C₂H₃HgClN [P2₁/m]; HSE06+D3(BJ); calculated band gap Eg: 0.00 eV
InLaYAl [F-43m]; DFT (LDA); density of states within about 0.2 eV of the Fermi energy: 0.456 states/eV per atom; average vF: 4.283 10⁵ m/s
CaYPd5Ge2 [P4/mmm]; DFT-r2SCAN; electric field gradient (EFG) Vzz at germanium nuclei: 4.75 ×10²¹ V/m²; quadrupole asymmetry parameter for germanium: 0.00; magnitude of e²qQ/h at the Ge site: 22.5 MHz; highest ν_NQR(Ge): 3.75 MHz
Al₇BN₈ [Cm], aluminum-site arsenic (As_Al), 4b site (0.34, 0.24, 0.17); DD-RSH-CAM; (2+/0) transition level above the valence band: 3.87 eV; (2+/0) transition level below the conduction band: 2.09 eV; (0/2-) transition level above the valence band: 4.84 eV; (0/2-) transition level below the conduction band: 1.12 eV
Mg₃Te₂Se [Cc], p-type conduction; r2SCAN+SOC; maximum PF/τ at room temperature: 9.7 ×10¹⁰ W/(m K² s); maximum PF/τ at 600 K: 21 ×10¹⁰ W/(m K² s); maximum PF/τ at 900 K: 26 ×10¹⁰ W/(m K² s)
cubic Ge(100) covered by hexagonal Zr(0001); r2SCAN+rVV10 (remark: this method failed a lab check: work of separation); interfacial work of separation: 3.07 J m-2
La2YMnS5 [Cmc21]; DFT-r2SCAN; density: 4.74 g/cm3
Mg₂GeBr₆ [P3̄1m]; r2SCAN+rVV10; energy above hull (E_hull): 10 meV atom⁻¹; cohesion energy: 3.16 eV/atom; density: 4.03 g/cm3
potassium hafnium sulfide K₂HfS₃ [Cmcm]; DFT-HSE06; calculated direct gap Eg^dir: 2.70 eV; bandgap calculated with spin–orbit coupling (SOC): 2.70 eV; calculated minimum direct band gap with spin-orbit coupling: 2.70 eV
GaBSbAs [Pmm2]; PET-MAD-S 1.6 (machine-learned potential); Debye temperature from elastic constants: 373.9 K
intermetallic Sc₅RuIr₄ [P4/mmm]; DFT-r2SCAN; ε2 at 0.5 eV excluding the intraband (Drude) term: 56; ε2 at 0.75 eV excluding the intraband (Drude) term: 64; ε2 at 1 eV excluding the intraband (Drude) term: 74; ε2 at 1.25 eV excluding the intraband (Drude) term: 39; ε2 at 1.5 eV excluding the intraband (Drude) term: 24; ε2 at 2 eV excluding the intraband (Drude) term: 11
lanthanum palladium gold germanide LaPdAuGe₂ [P4/nmm]; DFT-r2SCAN; electric field gradient (EFG) Vzz at lanthanum nuclei: 2.59 ×10²¹ V/m²; quadrupole asymmetry parameter for lanthanum: 0.00; magnitude of e²qQ/h at the La site: 12.9 MHz; highest ν_NQR(La): 2.76 MHz
thallium nickel vanadium fluoride Tl₂NiVF₆ [Fm3̄m]; r2SCAN+U; conduction-band effective mass: 0.96 m_0
Ba₂Ge₂Te₅ [Pna2₁], tellurium-site oxygen (O_Te), 4a site (0.06, 0.68, 0.95), most favorable growth conditions for the defect; r2SCAN+rVV10 with HSE06 band edges; formation energy in the +2 charge state with the Fermi level at the valence band maximum: 1.61 eV; formation energy in the 0 charge state with the Fermi level at the valence band maximum: 1.13 eV; formation energy in the -1 charge state with the Fermi level at the valence band maximum: 2.65 eV; formation energy in the -2 charge state with the Fermi level at the valence band maximum: 3.69 eV
bismuth aluminum osmium oxide BiAlOsO₆ [P312]; DFT-r2SCAN; orbital-resolved DOS at EF for Bi 6s (eV⁻¹ per Bi atom): 0.038; orbital-resolved DOS at EF for Bi 6p (eV⁻¹ per Bi atom): 0.058; orbital-resolved DOS at EF for Al 3p (eV⁻¹ per Al atom): 0.011; orbital-resolved DOS at EF for Os 5d (eV⁻¹ per Os atom): 0.78; orbital-resolved DOS at EF for O 2p (eV⁻¹ per O atom): 0.14
Al5As3S3 [Pmm2]; DFT-r2SCAN; ΔHf: -0.88 eV/atom
Ag4Zn2InGa [Cmmm], -0.75% uniaxial strain along [001]; DFT-PBEsol; lowest Γ-point phonon frequency excluding acoustic modes (imaginary reported as negative): 29.84 cm^-1
intermetallic CaNi₄Cu₈ [I4/mmm]; DFT-r2SCAN; magnitude of e²qQ/h at the Ni site: 6.04 MHz; highest ν_NQR(Ni): 3.18 MHz
Ti₅AgLi₁₂Si₆O₂₉ [P4mm]; DFT-HSE06; calculated band gap Eg: 1.04 eV
lanthanum molybdenum oxide La₇Mo₇O₃₀ [P1̄]; r2SCAN+U; r2SCAN+U BTE phonon MFP at 50% thermal conductivity accumulation at room temperature: 16.2 nm; four-phonon scattering fraction for heat-carrying modes at room temperature from the Boltzmann transport equation with r2SCAN+U: 6.3 %
Zr₈O₂N₃ [C2/m]; r2SCAN with the coupling to phonons; electronic heat capacity coefficient γel (r2SCAN functional): 22.55 mJ/(mol K²)
intermetallic YScCuZn [F4̄3m]; DFT-r2SCAN; orbital-resolved DOS at EF for Y 4d (eV⁻¹ per Y atom): 0.94; orbital-resolved DOS at EF for Sc 3d (eV⁻¹ per Sc atom): 0.88; orbital-resolved DOS at EF for Cu 3d (eV⁻¹ per Cu atom): 0.14; orbital-resolved DOS at EF for Zn 3d (eV⁻¹ per Zn atom): 0.012
gold niobium selenide Au₂NbSe [R3̄m]; DFT-HSE06; calculated band gap Eg: 0.00 eV
zinc hafnium oxide ZnHfO₃ [R3̄]; PET-OMat-S (machine-learned potential); stiffness matrix element C44: 17.64 GPa; polycrystalline Poisson's ratio ν (Hill average): 0.410; longitudinal wave velocity of the polycrystalline aggregate: 4.845 km/s; vt (polycrystal): 1.892 km/s; Debye temperature from elastic constants: 280.0 K
cobalt iron bromide CoFeBr₆ [C2/m]; r2SCAN+U+rVV10; average net Bader charge per Co atom: 1.20 e; average net Bader charge per Fe atom: 1.47 e; average net Bader charge per Br atom: -0.44 e
intermetallic TiTaMoRu [F4̄3m]; DFT-r2SCAN; Fermi-level DOS including spin-orbit effects: 0.85 per eV per atom
Ca2MgSbN [P4/mmm], holes; HSE06+SOC; maximum PF/τ at room temperature: 4.4 ×10¹⁰ W/(m K² s); maximum PF/τ at 600 K: 9.0 ×10¹⁰ W/(m K² s); maximum PF/τ at 900 K: 15 ×10¹⁰ W/(m K² s)
Rb₃I₂Br [P3̄m1]; r2SCAN+rVV10 shifted to the HSE06 gap; refractive index at 589 nm (E ⊥ c): 1.70; refractive index nc at 589 nm: 1.71
Hf2NS [P63/mmc]; SevenNet-0 (machine-learned potential) (remark: without LO-TO splitting); highest-frequency Γ mode without LO–TO splitting: 374 cm^-1
Sm₂As₄O₉ [P1̄]; DFT-r2SCAN; modulus of rigidity (G): 27.4 GPa; elastic modulus (E): 66.2 GPa; Poisson's coefficient ν: 0.21; density: 5.34 g/cm3; bulk modulus under hydrostatic loading: 30.5 GPa; A^U: 2.3
gallium tantalum oxide GaTaO₄ [Cmmm]; SG4 (remark: without LO-TO splitting); highest-frequency Γ mode without LO–TO splitting: 817 cm^-1
AlVO4 [C2/m]; DFT-PBEsol; lowest Γ-point phonon frequency excluding acoustic modes (imaginary reported as negative): 128.9 cm^-1; orientationally averaged electronic relative permittivity εr,∞: 5.148; isotropic average of the lattice thermal conductivity tensor at room temperature: 13.19 W m⁻¹ K⁻¹; Tr(κL)/3 at room temperature with zero isotopic mass variance: 13.20 W m⁻¹ K⁻¹; long-wavelength index of refraction (isotropic average): 2.269